DFT results

Na4ZnPAs [R3m, #160] by MACE-MPA-0 (machine-learned potential) → cell volume (hexagonal axes) 545.5 Å³, number of formula units Z 3, volume per atom 25.98 Å³